{"compound": "PrB6", "space_group": "Pm-3m", "method": "HSE06", "remark": "4f levels left out", "calculated band gap [eV]": 0.0}